* 1T-SnSe2 (space group P-3m1): OFR2 unit cell volume 79.26 Å³, number of atoms in the cell 3, volume per atom 26.42 Å³
* CaRu2C2 (space group I4/mmm): GGA-PBEsol unit cell volume (10 atoms) 139.1 Å³, volume per atom 13.91 Å³
* ZnInF6 (space group R-3): r²SCAN+D3(BJ) unit cell volume (hexagonal axes) 309.5 Å³, number of atoms in the cell 24
* Heusler Co2MnSi (space group Fm-3m): r²SCAN unit cell volume (16 atoms) 174.1 Å³
* Ca2Cu2HfS5 (space group C2/m): HSE06 unit cell volume 865.6 Å³, number of formula units Z 4
* HgZnS2 (space group P63mc): r²SCAN unit cell volume 180.9 Å³, number of atoms in the cell 8
* KV4S8 (space group R3m): r²SCAN unit cell volume (hexagonal axes) 924.3 Å³, number of atoms in the cell 39
* VAu2 (space group Cmcm): GGA-PBEsol unit cell volume (12 atoms) 192.9 Å³, volume per atom 16.07 Å³